[r2SCAN+U+rVV10] CsFeI3 in #15: number of 5p electrons per cesium atom in filled states = 6.0, band center ε_5p − E_VBM of occupied Cs states = -7.61 eV, number of 3d electrons per iron atom in filled states = 6.3, band center ε_3d − E_VBM of occupied Fe states = -3.91 eV, number of 5p electrons per iodine atom in filled states = 5.6, band center ε_5p − E_VBM of occupied I states = -1.53 eV
[r²SCAN] Cs8HfMo6O24 in #12: number of 2p electrons per oxygen atom in filled states = 4.8, band center ε_2p − E_VBM of occupied O states = -1.57 eV